{"compound": "β-Ga2O3(001) contacted by Ca2In", "method": "r2SCAN meta-GGA", "areal energy density of the interface [J/m^2]": -3.22}
{"compound": "SiGe(110) contacted by ZrSi", "method": "r2SCAN meta-GGA", "areal energy density of the interface [J/m^2]": 1.29}
{"compound": "Y3Si5 on Si(001), with segregated Ba", "method": "r2SCAN meta-GGA", "areal energy density of the interface [J/m^2]": 0.60}
{"compound": "GaP(110) contacted by Be", "method": "r2SCAN meta-GGA", "areal energy density of the interface [J/m^2]": 1.81}
{"compound": "Ti3Cu4 on Ge(111)", "method": "r2SCAN meta-GGA", "areal energy density of the interface [J/m^2]": -0.28}
{"compound": "N-terminated diamond(100) contacted by LaB6", "method": "r2SCAN meta-GGA", "areal energy density of the interface [J/m^2]": 2.46}
{"compound": "Sc3In on AlN(0001)", "method": "r2SCAN meta-GGA", "areal energy density of the interface [J/m^2]": -0.36}
{"compound": "InGaP2(001) contacted by CuAl2", "method": "r2SCAN meta-GGA", "areal energy density of the interface [J/m^2]": 0.51}
{"compound": "HfGa3 on SiGe(110)", "method": "r2SCAN meta-GGA", "areal energy density of the interface [J/m^2]": 0.92}
{"compound": "CdSe(10-10) contacted by Ti", "method": "r2SCAN meta-GGA", "areal energy density of the interface [J/m^2]": -0.68}
{"compound": "InGaP2(001) contacted by ZrNi", "method": "r2SCAN meta-GGA", "areal energy density of the interface [J/m^2]": -0.89}
{"compound": "AlSb(001) contacted by Ni2Ge", "method": "r2SCAN meta-GGA", "areal energy density of the interface [J/m^2]": 0.83}
{"compound": "Si(111) contacted by NiSi2, with Mg segregated at the interface", "method": "r2SCAN meta-GGA", "areal energy density of the interface [J/m^2]": 0.38}
{"compound": "ZnO(000-1) contacted by TiPt3", "method": "r2SCAN meta-GGA", "areal energy density of the interface [J/m^2]": 0.17}
{"compound": "Si(111) contacted by PtSn2", "method": "r2SCAN meta-GGA", "areal energy density of the interface [J/m^2]": 0.46}
{"compound": "F-terminated diamond(110) contacted by HfRu", "method": "r2SCAN meta-GGA", "areal energy density of the interface [J/m^2]": -4.39}
{"compound": "c-BN(110) contacted by PdSn", "method": "r2SCAN meta-GGA", "areal energy density of the interface [J/m^2]": 3.76}
{"compound": "F-terminated diamond(100) contacted by V3Ir", "method": "r2SCAN meta-GGA", "areal energy density of the interface [J/m^2]": -1.15}
{"compound": "Ir on ZnO(10-10)", "method": "r2SCAN meta-GGA", "areal energy density of the interface [J/m^2]": 2.54}
{"compound": "Ge(110) contacted by La", "method": "r2SCAN meta-GGA", "areal energy density of the interface [J/m^2]": -4.13}
{"compound": "Er3Si5 on β-Ga2O3(001)", "method": "r2SCAN meta-GGA", "areal energy density of the interface [J/m^2]": -2.40}